DFT results

Calculations on Ta4CoC2 (Cmcm) with DFT-r2SCAN yield a unit cell volume of 369.9 Å³ and a number of formula units Z of 4. Calculations on Ca2Au3Zn4Ge (P-4m2) with DFT-r2SCAN yield a unit cell volume of 197.0 Å³ and a number of formula units Z of 1.